Simulation summary

Zr4FeCoAs2 (space group Pm, monoclinic) by DFT (r2SCAN) → formation energy -0.75 eV per atom
Cs3TeO4F (space group P-43m) by DFT (PBEsol) (remark: without LO-TO splitting) → highest-frequency Γ mode without LO–TO splitting 764 cm-1
InSnS2Br (space group P21/m, monoclinic) by r2SCAN+rVV10 → E_hull 48 meV/atom, energy of cohesion 3.44 eV per atom, calculated density 4.53 g/cm3, ΔE_f with SOC -0.687 eV per atom
AlBAs2(11-20) (space group R3m, rhombohedral), 9.2 Å film by TASK → valence band maximum below the vacuum level 5.19 eV